Computed values

Within r2SCAN meta-GGA, Ca2Pd6BAs in Pmmn is found to have a nearest neighbours (Pd–B) of 2.05 Å, a nearest neighbours (Pd–As) of 2.46 Å and a nearest neighbours (Ca–Pd) of 2.97 Å. Ca2Bi2O2S3 in C2/m, #12 was studied in r2SCAN meta-GGA, where its nearest neighbours (Bi–O) equals 2.12 Å, its nearest neighbours (Ca–O) equals 2.28 Å and its nearest neighbours (Bi–S) equals 2.74 Å.